First-principles data

crystal	symmetry	case	functional	atomic volume [Å³ per atom]
tetragonal AlGeTaO6	P42nm	+1% strain applied along the [001] axis	DFT (PBEsol)	10